DFT results

According to r2SCAN meta-GGA, a small hole polaron in Ti2Pd2AlSb (space group I-42d) (remark: no self-trapped carrier was found) has an E_trap of 0.00 eV.